Computed values

La2OSeF2 (No. 176), for T = 300 K by r2SCAN meta-GGA -> third-order anharmonic force in classically sampled thermal configurations as a percent of the harmonic force 16, percentage contribution of four-phonon processes to the scattering of heat-carrying phonons 5, coherences' conductivity κ_C as a percentage of total lattice thermal conductivity 13
La2OTe2 (Ibam), at 600 K by r2SCAN+rVV10 -> third-order anharmonic force in classically sampled thermal configurations as a percent of the harmonic force 23, percentage contribution of four-phonon processes to the scattering of heat-carrying phonons 13, coherences' conductivity κ_C as a percentage of total lattice thermal conductivity 17